Computed values

GGA-PBEsol gives In2Te (C2/m) (remark: doubtful) a lattice parameter c of 6.283 Å.
GGA-PBEsol predicts that AuPbTeF (P4/nmm) (remark: doubtful) has a lattice parameter c of 9.997 Å.